Computed values

When electrons in the conduction band of BaSrMgTeO<sub>6</sub> in F-43m is calculated with r2SCAN + SOC, the Seebeck coefficient at 900 K (doping 1e+18 per cm³) is -516 μV/K, the Seebeck coefficient at 900 K (doping 1e+19 per cm³) is -320 μV/K and the Seebeck coefficient at 900 K (doping 1e+20 per cm³) is -142 μV/K.

We ran r2SCAN + SOC on hole-type charge carriers in Sr<sub>3</sub>As<sub>4</sub> in Fdd2 (remark: The undoped crystal's own electrons and holes change the coefficient by 10 μV/K or more up to 10¹⁸ per cm³ at 600 K and up to 10¹⁹ at 900 K, and the second set's often at heavier doping and lower temperature too. Those values, of which some even have their sign reversed, hang on the gap, and on giving electrons and holes the same relaxation time. r2SCAN usually makes a gap too narrow. HSE06 gives these bands a gap of 1.12 eV) and found that its Seebeck coefficient at 900 K (doping 1e+18 per cm³) is -160 μV/K, its Seebeck coefficient at 900 K (doping 1e+19 per cm³) is 452 μV/K, its Seebeck coefficient at 900 K (doping 1e+20 per cm³) is 348 μV/K and its Seebeck coefficient at 900 K (doping 1e+21 per cm³) is 160 μV/K.

We ran HSE06 + SOC on electrons in the conduction band of MgB<sub>4</sub> in Pnma and found that its Seebeck coefficient at 900 K (doping 1e+18 per cm³) is -130 μV/K, its Seebeck coefficient at 900 K (doping 1e+19 per cm³) is -465 μV/K, its Seebeck coefficient at 900 K (doping 1e+20 per cm³) is -300 μV/K and its Seebeck coefficient at 900 K (doping 1e+21 per cm³) is -116 μV/K.

When hole-type charge carriers in La<sub>4</sub>Bi<sub>2</sub>O<sub>9</sub> in P1 is calculated with r2SCAN + SOC, the Seebeck coefficient at 900 K (doping 1e+18 per cm³) is 760 μV/K, the Seebeck coefficient at 900 K (doping 1e+19 per cm³) is 561 μV/K, the Seebeck coefficient at 900 K (doping 1e+20 per cm³) is 362 μV/K and the Seebeck coefficient at 900 K (doping 1e+21 per cm³) is 162 μV/K.

When electrons in the conduction band of AgTaF<sub>6</sub> in R-3 is calculated with HSE06 + SOC (remark: The electrons are so heavy that they may hop rather than move in bands, which the calculation assumes), the Seebeck coefficient at 900 K (doping 1e+18 per cm³) is -847 μV/K, the Seebeck coefficient at 900 K (doping 1e+19 per cm³) is -649 μV/K, the Seebeck coefficient at 900 K (doping 1e+20 per cm³) is -450 μV/K and the Seebeck coefficient at 900 K (doping 1e+21 per cm³) is -250 μV/K.

We ran HSE06 + SOC on electrons in the conduction band of La<sub>3</sub>SnO<sub>6</sub> in Cmc2<sub>1</sub> and found that its Seebeck coefficient at 900 K (doping 1e+18 per cm³) is 2 μV/K, its Seebeck coefficient at 900 K (doping 1e+19 per cm³) is 1 μV/K, its Seebeck coefficient at 900 K (doping 1e+20 per cm³) is 0 μV/K and its Seebeck coefficient at 900 K (doping 1e+21 per cm³) is 6 μV/K.

We ran HSE06 + SOC on holes in Sr2YSbO6 in P21/c (remark: The holes are so heavy that they may hop rather than move in bands, which the calculation assumes) and found that its Seebeck coefficient at 900 K (doping 1e+18 per cm³) is 906 μV/K, its Seebeck coefficient at 900 K (doping 1e+19 per cm³) is 708 μV/K, its Seebeck coefficient at 900 K (doping 1e+20 per cm³) is 510 μV/K and its Seebeck coefficient at 900 K (doping 1e+21 per cm³) is 313 μV/K.

We ran HSE06 + SOC on electrons in the conduction band of CdC<sub>10</sub>N<sub>2</sub>H<sub>8</sub>I<sub>2</sub> in Cmmm and found that its Seebeck coefficient at 900 K (doping 1e+18 per cm³) is -739 μV/K, its Seebeck coefficient at 900 K (doping 1e+19 per cm³) is -541 μV/K, its Seebeck coefficient at 900 K (doping 1e+20 per cm³) is -342 μV/K and its Seebeck coefficient at 900 K (doping 1e+21 per cm³) is -138 μV/K.

When hole-type charge carriers in Ag<sub>4</sub>TeO<sub>5</sub> in I4/m is calculated with r2SCAN + SOC (remark: The undoped crystal's own electrons and holes change the coefficient by 10 μV/K or more up to 10¹⁹ per cm³ at 300 K, up to 10²¹ at 600 K and up to 10²¹ at 900 K, and the second set's often at heavier doping and lower temperature too. Those values, of which some even have their sign reversed, hang on the gap, and on giving electrons and holes the same relaxation time. r2SCAN usually makes a gap too narrow. HSE06 gives these bands a gap of 0.86 eV), the Seebeck coefficient at 900 K (doping 1e+18 per cm³) is -110 μV/K, the Seebeck coefficient at 900 K (doping 1e+19 per cm³) is -108 μV/K, the Seebeck coefficient at 900 K (doping 1e+20 per cm³) is -78 μV/K and the Seebeck coefficient at 900 K (doping 1e+21 per cm³) is 177 μV/K.

We ran r2SCAN + SOC on electrons in the conduction band of Na<sub>2</sub>ZrSe<sub>3</sub> in C2/m and found that its Seebeck coefficient at 900 K (doping 1e+18 per cm³) is -750 μV/K, its Seebeck coefficient at 900 K (doping 1e+19 per cm³) is -552 μV/K, its Seebeck coefficient at 900 K (doping 1e+20 per cm³) is -356 μV/K and its Seebeck coefficient at 900 K (doping 1e+21 per cm³) is -171 μV/K.

We ran r2SCAN + SOC on electrons in the conduction band of K<sub>2</sub>Ag<sub>4</sub>S<sub>3</sub> in C2/m (remark: The undoped crystal's own electrons and holes change the coefficient by 10 μV/K or more up to 10¹⁸ per cm³ at 600 K and up to 10¹⁹ at 900 K, and the second set's often at heavier doping and lower temperature too. Those values hang on the gap, and on giving electrons and holes the same relaxation time. r2SCAN usually makes a gap too narrow. HSE06 gives these bands a gap of 0.88 eV) and found that its Seebeck coefficient at 900 K (doping 1e+19 per cm³) is -167 μV/K, its Seebeck coefficient at 900 K (doping 1e+20 per cm³) is -143 μV/K and its Seebeck coefficient at 900 K (doping 1e+21 per cm³) is -34 μV/K.

We ran r2SCAN + SOC on electrons in Cu2InAlSeS3 in P1 and found that its Seebeck coefficient at 900 K (doping 1e+18 per cm³) is -425 μV/K, its Seebeck coefficient at 900 K (doping 1e+19 per cm³) is -238 μV/K and its Seebeck coefficient at 900 K (doping 1e+20 per cm³) is -95 μV/K.